1. Sn3O4 [P42/mbc], Sn vacancy, site 8h at 0.15 0.17 0, in the growth that favours it most: r2SCAN with HSE06 band edges (remark: further charges may be stable) formation energy with Fermi level at valence band top (charge -2) 4.59 eV
2. Cu10Te4S13 [Cm], interstitial Te, in the growth that favours it most: r2SCAN with HSE06 band edges (remark: further charges may be stable) formation energy with Fermi level at valence band top (charge 0) 1.56 eV